- InTeS (space group P21/c): HSE06 + spin-orbit coupling undoped Seebeck coefficient along the third-best conducting direction at 300 K -798 uV/K, undoped Seebeck coefficient along the third-best conducting direction at 600 K -474 uV/K, undoped Seebeck coefficient along the third-best conducting direction at 900 K -363 uV/K
- rhombohedral barium bismuthate: r2SCAN + spin-orbit coupling (remark: The undoped crystal's own electrons and holes change the coefficient by 10 μV/K or more up to 10¹⁸ per cm³ at 300 K, up to 10²⁰ at 600 K and up to 10²⁰ at 900 K, and the second set's often at heavier doping and lower temperature too. Those values, of which some even have their sign reversed, hang on the gap, and on giving electrons and holes the same relaxation time. r2SCAN usually makes a gap too narrow. HSE06 gives these bands a gap of 0.67 eV) undoped Seebeck coefficient at 300 K -165 uV/K, undoped Seebeck coefficient at 600 K -85 uV/K, undoped Seebeck coefficient at 900 K -65 uV/K
- 1T-TiSe2 (space group P-3m1): r2SCAN + spin-orbit coupling (remark: The undoped crystal's own electrons and holes change the coefficient by 10 μV/K or more up to 10²⁰ per cm³ at 300 K, up to 10²¹ at 600 K and up to 10²¹ at 900 K, and the second set's often at heavier doping and lower temperature too. Those values, of which some even have their sign reversed, hang on the overlap, and on giving electrons and holes the same relaxation time. r2SCAN can close a real gap. HSE06 gives these bands no gap) intrinsic S_aa(300 K) -16 uV/K, intrinsic S_aa(600 K) -24 uV/K, intrinsic S_aa(900 K) -24 uV/K, thermopower S (undoped, c direction, 300 K) -3 uV/K, thermopower S (undoped, c direction, 600 K) 33 uV/K, thermopower S (undoped, c direction, 900 K) 63 uV/K
- Ba₂MgP₂ (space group Ibam): HSE06 + spin-orbit coupling undoped Seebeck coefficient at 600 K -211 uV/K, undoped Seebeck coefficient at 900 K -185 uV/K
- CaLaNO (space group P4/mmm): r2SCAN + spin-orbit coupling (remark: The undoped crystal's own electrons and holes change the coefficient by 10 μV/K or more up to 10¹⁹ per cm³ at 600 K and up to 10²⁰ at 900 K, and the second set's often at heavier doping and lower temperature too. Those values, of which some even have their sign reversed, hang on the gap, and on giving electrons and holes the same relaxation time. r2SCAN usually makes a gap too narrow. HSE06 gives these bands a gap of 0.90 eV) intrinsic S_aa(300 K) -140 uV/K, intrinsic S_aa(600 K) -82 uV/K, intrinsic S_aa(900 K) -57 uV/K, thermopower S (undoped, c direction, 300 K) -66 uV/K, thermopower S (undoped, c direction, 600 K) -160 uV/K, thermopower S (undoped, c direction, 900 K) -247 uV/K
- Ba₃Cd₂Sb₄ (space group C2/m): r2SCAN + spin-orbit coupling (remark: The undoped crystal's own electrons and holes change the coefficient by 10 μV/K or more up to 10²⁰ per cm³ at 300 K, up to 10²⁰ at 600 K and up to 10²¹ at 900 K, and the second set's often at heavier doping and lower temperature too. Those values, of which some even have their sign reversed, hang on the overlap, and on giving electrons and holes the same relaxation time. r2SCAN can close a real gap. HSE06 gives these bands no gap) undoped Seebeck coefficient at 300 K -8 uV/K, undoped Seebeck coefficient at 600 K -9 uV/K, undoped Seebeck coefficient at 900 K -14 uV/K
- CaMg₂Sn₂Sr (space group P3m1): r2SCAN + spin-orbit coupling (remark: The undoped crystal's own electrons and holes change the coefficient by 10 μV/K or more up to 10²⁰ per cm³ at 300 K, up to 10²⁰ at 600 K and up to 10²⁰ at 900 K, and the second set's often at heavier doping and lower temperature too. Those values, of which some even have their sign reversed, hang on the overlap, and on giving electrons and holes the same relaxation time. r2SCAN can close a real gap. HSE06 gives these bands no gap) undoped Seebeck coefficient at 300 K -26 uV/K, undoped Seebeck coefficient at 600 K -42 uV/K, undoped Seebeck coefficient at 900 K -50 uV/K
- CuGeNO (space group Pmc2₁): r2SCAN + spin-orbit coupling (remark: The undoped crystal's own electrons and holes change the coefficient by 10 μV/K or more up to 10¹⁸ per cm³ at 900 K, and the second set's often at heavier doping and lower temperature too. Those values hang on the gap, and on giving electrons and holes the same relaxation time. r2SCAN usually makes a gap too narrow. HSE06 gives these bands a gap of 2.30 eV) intrinsic S_aa(600 K) -440 uV/K, intrinsic S_aa(900 K) -352 uV/K, intrinsic Seebeck coefficient along the b axis at 600 K -1076 uV/K, intrinsic Seebeck coefficient along the b axis at 900 K -769 uV/K, thermopower S (undoped, c direction, 900 K) -16 uV/K
- CdCu₂GeS₃Se (space group Cm): HSE06 + spin-orbit coupling Seebeck coefficient along the maximum-conductivity direction at zero doping and T = 900 K -479 uV/K, S (undoped, second-best conducting axis, 900 K) -398 uV/K, undoped Seebeck coefficient along the third-best conducting direction at 900 K -512 uV/K
- IrSF (space group P3m1): r2SCAN + spin-orbit coupling (remark: The undoped crystal's own electrons and holes change the coefficient by 10 μV/K or more up to 10¹⁸ per cm³ at 900 K, and the second set's often at heavier doping and lower temperature too. Those values hang on the gap, and on giving electrons and holes the same relaxation time. r2SCAN usually makes a gap too narrow. HSE06 gives these bands a gap of 1.90 eV) undoped Seebeck coefficient at 600 K 86 uV/K, undoped Seebeck coefficient at 900 K 22 uV/K
- Ca2Sb (space group I4/mmm): HSE06 + spin-orbit coupling undoped Seebeck coefficient at 300 K -195 uV/K, undoped Seebeck coefficient at 600 K -190 uV/K, undoped Seebeck coefficient at 900 K -184 uV/K
- Ba5As2OS (space group Cmc21): r2SCAN + spin-orbit coupling (remark: The undoped crystal's own electrons and holes change the coefficient by 10 μV/K or more up to 10¹⁸ per cm³ at 900 K, and the second set's often at heavier doping and lower temperature too. Those values hang on the gap, and on giving electrons and holes the same relaxation time. r2SCAN usually makes a gap too narrow. HSE06 gives these bands a gap of 1.12 eV) undoped Seebeck coefficient at 600 K -78 uV/K, undoped Seebeck coefficient at 900 K -118 uV/K
- Pd3Bi2Se2 (space group C2/m): HSE06 + spin-orbit coupling undoped Seebeck coefficient at 300 K -5 uV/K, undoped Seebeck coefficient at 600 K -8 uV/K, undoped Seebeck coefficient at 900 K -10 uV/K
- CsCl-type AgLi (space group Pm3̄m): r2SCAN + spin-orbit coupling (remark: The undoped crystal's own electrons and holes change the coefficient by 10 μV/K or more up to 10²⁰ per cm³ at 300 K, up to 10²¹ at 600 K and up to 10²¹ at 900 K, and the second set's often at heavier doping and lower temperature too. Those values, of which some even have their sign reversed, hang on the overlap, and on giving electrons and holes the same relaxation time. r2SCAN can close a real gap. HSE06 gives these bands no gap) undoped Seebeck coefficient at 300 K -3 uV/K, undoped Seebeck coefficient at 600 K -6 uV/K, undoped Seebeck coefficient at 900 K -9 uV/K
- Mg₃Si₂Sr (space group C2/m): HSE06 + spin-orbit coupling Seebeck coefficient along the maximum-conductivity direction at zero doping and T = 300 K 8 uV/K, Seebeck coefficient along the maximum-conductivity direction at zero doping and T = 600 K 19 uV/K, Seebeck coefficient along the maximum-conductivity direction at zero doping and T = 900 K 30 uV/K, S (undoped, second-best conducting axis, 300 K) 14 uV/K, S (undoped, second-best conducting axis, 600 K) 27 uV/K, S (undoped, second-best conducting axis, 900 K) 42 uV/K
- chalcopyrite BeSnAs2 (space group I-42d): HSE06 + spin-orbit coupling undoped Seebeck coefficient at 900 K -39 uV/K